Formula & Symmetry & Functional & Net moment [μB/formula unit] \\
\hline
KCaBO$_3$ & C2/c, #15 & r2SCAN0 & 0.00 \\